r2SCAN meta-GGA gives Ca2Au3 (Immm) an energy above the convex hull of 12 meV per atom, an E$_{coh}$ per atom of 3.69 eV atom⁻¹, an electronic density of states at the Fermi level N(E$_{F}$) of 0.38 per eV per atom, a Sommerfeld constant without mass enhancement of 4.45 mJ/(mol K²), a mass per unit volume of 9.65 g/cm³ and a formation energy with SOC of -0.804 eV atom⁻¹. r2SCAN meta-GGA gives CuAl with Pd on 2 of 10 Cu sites a relative formation volume of 0.330 %, a formation energy of -0.366 eV/atom and an energy above competing phases of 0.013 eV/atom. first-order quasi-harmonic phonons in HSE06 (with r2SCAN's k-mesh correction) predicts that S$_{5}$Sc$_{2}$Zr (No. 12) has an orientationally averaged CLTE at room temperature calculated with HSE06 of 9.8 10⁻⁶/K, a HSE06 average coefficient of linear thermal expansion between 300 and 1000 K of 10.5 10⁻⁶/K, a mode-averaged Gruneisen parameter ⟨γ⟩ from HSE06 at room temperature of 0.77, a thermal pressure coefficient γ$_{V}$ at room temperature calculated with HSE06 of 1.26 MPa/K, a B$_{Reuss}$ at room temperature from HSE06 of 42.3 GPa and a C$_{p}$(300 K) from HSE06 of 180.8 J/(mol K). r2SCAN+rVV10 gives AuGeNaTe$_{3}$ (No. 11) an energy above the convex hull of 52 meV per atom, an E$_{coh}$ per atom of 3.06 eV atom⁻¹, an electronic density of states at the Fermi level N(E$_{F}$) of 0.18 per eV per atom, a Sommerfeld constant without mass enhancement of 2.52 mJ/(mol K²), a mass per unit volume of 6.35 g/cm³ and a formation energy with SOC of -0.308 eV atom⁻¹. r2SCAN+rVV10 predicts that AmBaCuSe$_{3}$ (No. 63) has an energy above the convex hull of 0.0 meV per atom, an E$_{coh}$ per atom of 4.53 eV atom⁻¹, an electronic density of states at the Fermi level N(E$_{F}$) of 0.46 per eV per atom, a Sommerfeld constant without mass enhancement of 6.54 mJ/(mol K²), a mass per unit volume of 7.18 g/cm³ and a formation energy with SOC of -1.693 eV atom⁻¹. PBEsol+DMFT predicts that the (111) surface plane of AgPd$_{3}$ (No. 221) (t$_{film}$ = 4.5 Å) has a coefficient of the T-linear term in the electronic heat capacity of 11.212 mJ/(mol K²). r2SCAN meta-GGA gives PdPuS$_{3}$Tl (No. 63) an energy above the convex hull of 77 meV per atom, an E$_{coh}$ per atom of 4.17 eV atom⁻¹, an electronic density of states at the Fermi level N(E$_{F}$) of 0.21 per eV per atom, a Sommerfeld constant without mass enhancement of 3.00 mJ/(mol K²), a mass per unit volume of 7.70 g/cm³ and a formation energy with SOC of -1.106 eV atom⁻¹. r2SCAN meta-GGA predicts that CGa$_{2}$Sc$_{6}$ (No. 225) has an energy above the convex hull of 33 meV per atom, an E$_{coh}$ per atom of 4.75 eV atom⁻¹, an electronic density of states at the Fermi level N(E$_{F}$) of 0.67 per eV per atom, a Sommerfeld constant without mass enhancement of 14.22 mJ/(mol K²) and a mass per unit volume of 4.01 g/cm³. r2SCAN+rVV10 predicts that a-ZnO–MgO–Ga$_{2}$O$_{3}$–WO$_{3}$ (67.4 mol% ZnO, 21.8 mol% MgO, 3.6 mol% Ga$_{2}$O$_{3}$, 7.3 mol% WO$_{3}$) (remark: a learned potential made the glass) has a vibrational entropy (300 K) of 2.60 k_B per atom and a zero-point energy per atom of 63.5 meV per atom. r2SCAN meta-GGA gives α-quartz SiO2 (P3221) (at 4.5 GPa) a frequency of the lowest Γ-point optical mode (negative values denote imaginary frequencies) of 146.8 1/cm, an average linear thermal expansion coefficient at room temperature of 6.627 10⁻⁶/K, a linear thermal expansion coefficient perpendicular to the c axis at room temperature of 7.962 10⁻⁶/K, a linear thermal expansion coefficient parallel to the c axis at room temperature of 3.959 10⁻⁶/K, a heat-capacity-weighted average of the mode Grüneisen parameters at room temperature of 0.583 and a heat capacity C$_{p}$ at room temperature of 43.38 J/(mol K). In the lab, SiO2 (quartz, P3121) at ambient pressure shows a linear thermal expansion coefficient of 14 10⁻⁶/K (quartz sand), a linear thermal expansion coefficient of 14.4 10⁻⁶/K (single crystal, in the basal plane, 273 to 373 K), a linear thermal expansion coefficient of 7.92 10⁻⁶/K (along c, 273 to 373 K), a Grüneisen parameter of 0.667 and a heat capacity of 42.6 J/(mol K). r2SCAN meta-GGA predicts that BInIr$_{3}$ (No. 166) has an energy above the convex hull of 31 meV per atom, an E$_{coh}$ per atom of 6.20 eV atom⁻¹, an electronic density of states at the Fermi level N(E$_{F}$) of 0.53 per eV per atom, a Sommerfeld constant without mass enhancement of 6.30 mJ/(mol K²), a mass per unit volume of 16.15 g/cm³ and a formation energy with SOC of -0.186 eV atom⁻¹. r2SCAN meta-GGA predicts that Ca$_{2}$MnP$_{3}$Pd$_{7}$ (No. 119) has an energy above the convex hull of 0.0 meV per atom, an E$_{coh}$ per atom of 4.40 eV atom⁻¹, an electronic density of states at the Fermi level N(E$_{F}$) of 0.33 per eV per atom, a Sommerfeld constant without mass enhancement of 10.1 mJ/(mol K²) and a mass per unit volume of 7.39 g/cm³. r2SCAN+rVV10, harmonic gives PbPtTe (P213) a max. phonon freq. (r2SCAN) of 166 1/cm, a lattice vibrational entropy (r2SCAN, T = 298 K) of 128.1 J/(mol K), a frequency of the leading phonon instability in r²SCAN (negative, 0 if no mode is unstable) of 0 1/cm, a square root of the one-axis MSD of tellurium atoms at 0 K calculated with the r²SCAN functional of 0.0341 Å, a Te phonon band center from r2SCAN of 132 1/cm and a tellurium mean force constant ⟨F⟩ calculated with r2SCAN of 141 N/m. PBEsol+DMFT gives N$_{2}$RuW (No. 156) a coefficient of the T-linear term in the electronic heat capacity of 6.756 mJ/(mol K²). PBEsol, harmonic, at constant volume gives NiPd$_{2}$Te$_{2}$ (No. 72) (element: Te) a PBEsol harmonic phonon heat capacity C$_{V}$ at 298 K of 120.0 J/(mol K). r2SCAN meta-GGA gives Cu$_{2}$InLa$_{2}$ (No. 127) an energy above the convex hull of 7 meV per atom, an E$_{coh}$ per atom of 3.98 eV atom⁻¹, an electronic density of states at the Fermi level N(E$_{F}$) of 0.69 per eV per atom, a Sommerfeld constant without mass enhancement of 8.10 mJ/(mol K²) and a mass per unit volume of 7.11 g/cm³.